| Crystal | Symmetry | Functional | Result |
|---|---|---|---|
| KDyMo2O8 | Pbcn | DFT (r2SCAN) | mean atoms-in-molecules (AIM) basin volume for K 20.6 Å^3; mean atoms-in-molecules (AIM) basin volume for Dy 12.9 Å^3; mean atoms-in-molecules (AIM) basin volume for Mo 10.0 Å^3; mean atoms-in-molecules (AIM) basin volume for O 15.8 Å^3 |
| monoclinic Li$_3$YSc$_2$Se$_6$ | No. 12 | DFT (r2SCAN) | mean atoms-in-molecules (AIM) basin volume for Li 4.0 Å^3; mean atoms-in-molecules (AIM) basin volume for Y 14.7 Å^3; mean atoms-in-molecules (AIM) basin volume for Sc 10.8 Å^3; mean atoms-in-molecules (AIM) basin volume for Se 35.0 Å^3 |
| triclinic C$_{18}$H$_4$Cl$_4$N$_4$S$_4$ | No. 2 | r²SCAN+rVV10 | mean atoms-in-molecules (AIM) basin volume for C 8.8 Å^3; mean atoms-in-molecules (AIM) basin volume for H 5.9 Å^3; mean atoms-in-molecules (AIM) basin volume for N 16.0 Å^3; mean atoms-in-molecules (AIM) basin volume for S 23.6 Å^3; mean atoms-in-molecules (AIM) basin volume for Cl 27.9 Å^3 |
| monoclinic ReI$_3$ | No. 11 | r²SCAN+rVV10 | mean atoms-in-molecules (AIM) basin volume for Re 16.7 Å^3; mean atoms-in-molecules (AIM) basin volume for I 42.4 Å^3 |